{"compound": "Ba1 Ga2 H2", "space_group": "#164", "method": "GGA-PBEsol", "remark": "doubtful", "resistivity from phonons at 300 K (in the basal plane) [μΩ cm]": 32.93, "resistivity from phonons at 300 K (along c) [μΩ cm]": 41.34, "electron-phonon coupling constant λ": 0.082, "electrons' mean free path at 300 K [nm]": 35.24}
{"compound": "Al2 Ir1 Zr6", "space_group": "#189", "method": "r²SCAN", "mean Bader charge (Zr) [e]": 0.93, "mean Bader charge (Ir) [e]": -2.59, "mean Bader charge (Al) [e]": -1.51}
{"compound": "Cs2 Np1 Se4 Y1", "space_group": "#10", "method": "r2SCAN+rVV10", "mean Bader charge (Cs) [e]": 0.77, "mean Bader charge (Y) [e]": 1.98, "mean Bader charge (Np) [e]": 1.81, "mean Bader charge (Se) [e]": -1.33}
{"compound": "Al3 Fe2 Ti3", "space_group": "#189", "method": "r²SCAN", "nearest neighbours (Ti–Fe) [Å]": 2.53, "nearest neighbours (Fe–Al) [Å]": 2.65}
{"compound": "Rb2MnSe2S", "space_group": "P-1", "method": "r²SCAN", "remark": "With all its spins parallel, the crystal lies 31 meV per spin above this order in r2SCAN+rVV10, which is far less than in the model. So its spins don't follow the model, and none of these values can be relied on", "Neel temperature [K]": 48, "mean field temperature [K]": 525, "Curie Weiss temperature [K]": -409, "magnon bandwidth [meV]": 58, "fastest magnon speed [km/s]": 34}
{"compound": "Hf1 Mg1 O6 W1", "space_group": "#102", "system": "conduction electrons", "method": "r2SCAN with spin–orbit coupling", "highest power factor over relaxation time (300 K) [×10¹⁰ W/(m K² s)]": 12, "highest power factor over relaxation time (600 K) [×10¹⁰ W/(m K² s)]": 17, "highest power factor over relaxation time (900 K) [×10¹⁰ W/(m K² s)]": 17}
{"compound": "O5 Sc2 Se1", "space_group": "#14", "method": "r²SCAN", "formation energy [eV per atom]": -2.8}
{"compound": "Cs2H6TeO6Cl2", "space_group": "P21/c", "method": "r²SCAN", "distance to the next valence band [eV]": 0.00}
{"compound": "UPCl10", "space_group": "P-1", "method": "r2SCAN+rVV10", "band centre from the valence band top (filled shells, Cl 3p) [eV]": -2.99}
{"compound": "In3 Li3 O8 Rh1", "space_group": "#166", "method": "r²SCAN", "effective density of valence states at 300 K [per cm³]": 6.9e+20, "distance to the next valence band of its spin [eV]": 0.00, "distance to the valence top of the other spin [eV]": 0.23}
{"compound": "Ge1 Rb1 S1 Se2 Tl1", "space_group": "#12", "method": "r2SCAN+rVV10", "field gradient Vzz (Ge) [×10²¹ V/m²]": 6.12, "field gradient's asymmetry (Ge)": 0.87, "quadrupole coupling size (Ge) [MHz]": 29.0, "highest NQR line (Ge) [MHz]": 4.53, "field gradient Vzz (S) [×10²¹ V/m²]": -14.4, "field gradient's asymmetry (S)": 0.60}
{"compound": "Al1 Cu1 Hf1 S4", "space_group": "#74", "system": "conduction electrons", "method": "HSE06 with spin–orbit coupling", "highest power factor over relaxation time (300 K) [×10¹⁰ W/(m K² s)]": 3.2, "highest power factor over relaxation time (600 K) [×10¹⁰ W/(m K² s)]": 10, "highest power factor over relaxation time (900 K) [×10¹⁰ W/(m K² s)]": 20}
{"compound": "sodium orthoantimonate", "space_group": "#13", "method": "G0W0 with spin-orbit coupling", "calculated band gap [eV]": 5.2}
{"compound": "ordered K0.25Rb0.75AgSe", "space_group": "#107", "method": "PET-MAD-S 1.6 (machine-learned potential)", "bulk modulus [GPa]": 28}
{"compound": "Be1 O4 Y2", "space_group": "#62", "method": "r²SCAN", "bulk over shear modulus": 1.84, "longitudinal sound speed [km/s]": 6.67, "transverse sound speed [km/s]": 3.75, "mean sound speed [km/s]": 4.17, "Debye temperature [K]": 528, "minimum lattice thermal conductivity [W/(m K)]": 1.4}
{"compound": "La4Co2Sn5", "space_group": "C2/m", "method": "r²SCAN", "formation energy [eV per atom]": -0.7}